According to DFT (r2SCAN), Ba₃O₄Sr [Cmmm, #65] has an εs of 54.5.

At the DFT (PBEsol) level, KNb₃O₉Rb₂ [P3m1, #156] shows an εs of 31.0.

At the DFT (r2SCAN) level, SrSeO4 [I41/a] (-0.75% biaxial strain in the (001) plane) shows an εs of 9.0.

At the DFT (PBEsol) level, CsRbS₄Sc₂ [P-6m2, #187] shows an εs of 14.6.

At the DFT (r2SCAN) level, CdK₂O₂ [Pbcn, #60] shows an εs of 9.9.

At the r2SCAN and r2SCAN+rVV10 level, AsInSeZn [R3m, #160] shows an εs of 12.4.

According to DFT (PBEsol), BaSnWO6 [P312] has an εs of 16.8.

According to DFT (r2SCAN), BaO₄Sr₃ [Cmmm, #65] has an εs of 23.8.

Measurements on AlN (P63mc) find a static permittivity of 8.7 (at 10 GHz). According to hybrid DFT (HSE06), aluminum nitride has an εs of 8.2.

At the DFT (PBEsol) level, K₂S₄SnTh [P2/m, #10] (using the Tl₂ThSnS₄ cell parameters) shows an εs of 20.2.

At the r2SCAN and r2SCAN+rVV10 level, AlCu₂InTe₄ [I-42m, #121] shows an εs of 11.9.

According to r2SCAN+D4, MgS₄Zn₃ [P-43m, #215] has an εs of 7.9.